Calculated properties

At the r2SCAN+rVV10 level, Au (111) [Fm-3m]/MgI2 (0001) [P-3m1], coincidence cell 2 shows a closest atomic contact across the interface of 3.35 Å and a dipole-induced potential shift at the interface of 0.887 eV.
According to r2SCAN, monoclinic V4Nb2Si3C3 (#15) has a partial DOS of Nb 4d states at EF per eV and Nb atom of 0.57, a partial DOS of V 3d states at EF per eV and V atom of 1.14, a partial DOS of Si 3p states at EF per eV and Si atom of 0.18 and a partial DOS of C 2p states at EF per eV and C atom of 0.075.
According to HSE06 + SOC, the InxGa1−xAs (x = 0.5625)/AlAs interface, coherently strained to (001)-oriented In0.375Al0.625As has a ΔEc (AlAs relative to In0.5625Ga0.4375As) of 0.592 eV, a ΔEv (In0.5625Ga0.4375As relative to AlAs) of 0.521 eV, a calculated energy gap of In0.5625Ga0.4375As of 0.625 eV and a calculated energy gap of AlAs of 1.74 eV.
At the WC level, PdAl (P213) shows a calculated electronic band gap of 0.00 eV.
At the PBEsol level, MgZr6N (P-1) shows an electronic DOS in a window of about ±0.4 eV centered on the Fermi energy of 0.983 states/eV per atom.
According to r2SCAN, tetragonal Al4Ag (#139) has an abs. cross section per particle volume (small sphere in water, 400–700 nm) of 4.4 μm²/μm³ and an abs. cross section per particle volume (small sphere in water, 700–1350 nm) of 1.5 μm²/μm³.
At the r2SCAN and r2SCAN+rVV10 level, orthorhombic ZnBaGeSe4 (#40) (remark: signs depend on the cell's orientation) shows an electronic contribution to the Pockels coefficient r42 of 3.23 pm/V, an electronic contribution to the Pockels coefficient r51 of -3.13 pm/V, an electronic contribution to the Pockels coefficient r23 of 3.99 pm/V, an electronic contribution to the Pockels coefficient r13 of -3.86 pm/V and an electronic contribution to the Pockels coefficient r33 of 0.07 pm/V.
At the HSE06 level, a (1 1 0)-oriented tetragonal RhMo4V5 surface (#123) (film 8.6 angstroms in thickness) shows an electronic DOS in a window of about ±0.2 eV centered on the Fermi energy of 0.651 states/eV per atom.
According to r2SCAN+rVV10 shifted to the HSE06 gap, Mo3Se2S4 (P3m1) has a static refractive index n(0) of 3.48, an optical dielectric constant of 12.1, a refractive index at 589 nm of 4.38, a long-wavelength Δn of 0.817, a 589 nm birefringence of 1.675 and a threshold energy for direct absorption of 1 per micrometer of 1.89 eV.
At the r2SCAN level, tetragonal Pd5TiGe (#123) shows a partial DOS of Ti 3d states at EF per eV and Ti atom of 0.94, a partial DOS of Pd 4d states at EF per eV and Pd atom of 0.12, a partial DOS of Ge 4s states at EF per eV and Ge atom of 0.089 and a partial DOS of Ge 4p states at EF per eV and Ge atom of 0.26.
According to r2SCAN, hexagonal GaCuMn (#189) has an absolute value of eQV_zz/h at the gallium nucleus of 25.1 MHz and a highest NQR transition frequency for Ga of 12.6 MHz.
According to PBEsol+DMFT, monoclinic GaCrAg2O4 (#12) has a maximum PM-phase persistent d-shell moment of 2.911 Bohr magnetons and a largest instantaneous d-shell moment m_inst of 3.057 Bohr magnetons.